First-principles data

Q: What does HSE06 hybrid DFT give for the Si-B pair (Si_C–B_C) in carbon [Fd-3m] (remark: shallow levels aren't counted)?
A: The highest stable charge is 1 e and the lowest stable charge is -1 e.

Q: What does HSE06 hybrid DFT give for the Zn-C pair (Zn_In–C_O) in bixbyite indium oxide (remark: C_O–Zn_In(+5) may not be converged; shallow levels aren't counted)?
A: The highest stable charge is 5 e.

Q: What does HSE06 hybrid DFT give for the N-B pair (N_O–B_Si) in α-quartz silica (remark: B_Si–N_O(+3) may not be converged; the host may rearrange around B_Si–N_O(+3); shallow levels aren't counted)?
A: The highest stable charge is 3 e.